First-principles data

| crystal | symmetry | method | absorption cross section per unit volume of a small sphere in water from 400 to 700 nm [μm²/μm³] | absorption cross section per unit volume of a small sphere in water from 700 to 1350 nm [μm²/μm³] |
|---|---|---|---|---|
| Hf2Ni3CuIn2 | P3m1 | r2SCAN | 12 | 8.0 |
| Hf3Pd4In2 | P-3m1 | r2SCAN | 17 | 5.4 |
| YCu9Ag2 | R-3m | r2SCAN | 20 | 3.3 |
| Au3Sn2Bi | P2_1/m | r2SCAN | 8.3 | 1.8 |